| formula | space group | functional | result |
|---|---|---|---|
| tetragonal CaTl₅PbH | P4/nmm | r2SCAN+rVV10 | unit cell volume 414.7 Å³; number of formula units Z 2 |
| cubic ordered ZnSe₀.₂₅S₀.₇₅ | P4̄3m | PET-MAD-S 1.6 (machine-learned potential) | conventional cell volume 162.8 Å³; number of atoms in the cell 8 |
| orthorhombic Mg₂ZnS₂Se | Cmc2₁ | DFT (r2SCAN) | unit cell volume (Z = 4) 546.0 Å³ |
| monoclinic WNb₆ | C2/m | PET-OMAD-S (machine-learned potential) | unit cell volume 241.3 Å³; number of atoms in the cell 14; volume per atom 17.24 Å³ |
| monoclinic PbTi₂O₅ | C2 | r2SCAN+rVV10 | volume of the conventional unit cell 586.0 Å³; number of formula units Z 6 |
| SnGeSe4 | P2/m | r2SCAN+D3(BJ) | unit cell volume 147.4 Å³; number of formula units Z 1; volume per atom 24.57 Å³ |
| monoclinic LuYO₃ | C2/m | MACE-MPA-0+D3(BJ) (machine-learned potential) | unit cell volume (20 atoms) 260.6 Å³ |
| Si7C | P-4m2 | DFT (r2SCAN) | cell volume V (Z = 1) 138.8 Å³; volume per atom 17.36 Å³ |